DFT results

With r²SCAN, we obtain for Ag2B3AsS8 in P-4, tetragonal a unit cell volume (Z = 1) of 255.4 Å³.
With optB88-vdW, we obtain for vacancy-ordered double perovskite Cs2SnBr6 in Fm-3m a unit cell volume of 1292 Å³ and a number of atoms in the cell of 36.
Calculations on WCoNi2Si5 in P3m1 with MACE-MPA-0 (machine-learned potential) yield a unit cell volume (9 atoms) of 122.3 Å³.
With r²SCAN, we obtain for SrMnFeP2 in I-4m2, tetragonal a unit cell volume (10 atoms) of 185.7 Å³ and a volume per atom of 18.57 Å³.
With r2SCAN+rVV10, we obtain for MgBe(BH4)4 in P-4 a unit cell volume (Z = 1) of 156.2 Å³.
Calculations on CoFe3O6 in R32, rhombohedral with r²SCAN yield a unit cell volume (hexagonal axes) of 1154 Å³ and a number of atoms in the cell of 120.
Calculations on CaZrIr2Al in I-4m2, tetragonal with r²SCAN yield a unit cell volume (Z = 2) of 202.1 Å³ and a volume per atom of 20.21 Å³.
Calculations on BiSbF8 in P2_1/m, monoclinic with r2SCAN+rVV10 yield a unit cell volume (20 atoms) of 286.0 Å³.
With MACE-MPA-0 (machine-learned potential), we obtain for L11 NiCu in R-3m, rhombohedral a unit cell volume (hexagonal axes) of 68.20 Å³, a number of atoms in the cell of 6 and a volume per atom of 11.37 Å³.
Calculations on vanadium(IV) fluoride (VF4) in C2/c, monoclinic with r2SCAN+U+rVV10 yield a unit cell volume (20 atoms) of 249.4 Å³.
With PBE, we obtain for TiAg in Pm-3m, cubic a unit cell volume (2 atoms) of 35.32 Å³.
Calculations on ZnSnBr6 in R-3 with LDA yield a unit cell volume (hexagonal axes) of 619.9 Å³ and a number of formula units Z of 3.